Computed values

With r2SCAN with spin–orbit coupling, we obtain for CaCd2P2 in P-3m1 a undoped Seebeck coefficient (900 K) of -272 μV/K.